{"formula": "orthorhombic AgBaGe", "sg": "Pmma", "xc": "r2SCAN", "Ba 5p electron count per atom (filled states)": 6.0, "mean energy of the filled barium 5p states measured from the Fermi level [eV]": -13.92, "Ag 4d electron count per atom (filled states)": 9.9, "mean energy of the filled silver 4d states measured from the Fermi level [eV]": -4.89, "Ge 4s electron count per atom (filled states)": 1.6, "mean energy of the filled germanium 4s states measured from the Fermi level [eV]": -8.35}
{"formula": "monoclinic La2Ge2Si", "sg": "C2/m", "xc": "r2SCAN", "principal component of the electric field gradient at the silicon site [×10²¹ V/m²]": -3.54, "asymmetry parameter of the electric field gradient at Si": 0.89}
{"formula": "triclinic Bi2Ca2O5", "sg": "P-1", "xc": "r2SCAN", "atomic volume [Å³ per atom]": 16.6}
{"formula": "tetragonal Cr4AlPdS8", "sg": "I-4m2", "xc": "r2SCAN", "atomic volume [Å³ per atom]": 17.8}